Simulation summary

r2SCAN gives cubic Mo2Th in Fd-3m a density ρ of 11.36 g cm⁻³, a ΔE vs. competing phases of 168 meV per atom, a cohesive energy of 5.57 eV/atom and a total density of states (TDOS) at E_F of 0.68 per eV per atom.